Calculated properties

| crystal | space group | case | theory | remark | result |
|---|---|---|---|---|---|
| Cs₂B₆H₆ | Fm-3m, #225 | - | r²SCAN shifted to the HSE06 gap | - | absorption threshold for vertical transitions at α = 10 μm⁻¹ 5.49 eV; direct optical absorption coefficient α at λ = 589 nm 0.00 per μm; limiting efficiency of a 0.5-micrometre-thick solar cell based on the direct absorption spectrum 0.0 % |
| EuFCl | P4/nmm, #129 | under uniaxial strain of +1% in the [001] direction | HSE06 | - | highest spin moment of any atom 6.726 Bohr magnetons |
| ilmenite-type NaNbO₃ | - | - | PBEsol | without LO-TO splitting | maximum zone-center phonon frequency (no LO-TO splitting) 778 cm⁻¹ |
| SrCaCoF₆ | P-31c, #163 | - | r²SCAN+U | - | shear modulus μ 23.8 GPa; Young's modulus E 63.7 GPa; Poisson's ratio 0.34; crystal density 3.57 g/cm^3; incompressibility K 61.7 GPa; universal anisotropy 1.5 |
| YbInBr3 | Cmcm | - | r²SCAN+rVV10 | - | energy above the hull (EAH) 25 meV per atom; cohesive energy 3.48 eV per atom; crystal density 5.58 g/cm^3; formation energy per atom including spin-orbit coupling -1.584 eV per atom |
| Ni₃PdSi₄ | Pmm2, #25 | (120) surface plane, top layer Ni₃PdSi₄, then Ni₃PdSi₄ | r2SCAN | - | E_surf 0.91 J m-2 |
| Mn2Pd9In | P4/mmm | - | r2SCAN | - | local magnetic moment on Mn 4.17 Bohr magnetons |
| La₂Mo₂C₃ | C2/m, #12 | lattice parameters set to Y₂Mo₂C₃ values | r2SCAN | - | electronic density of states near the Fermi level (within about 0.2 eV) 0.407 states/eV per atom |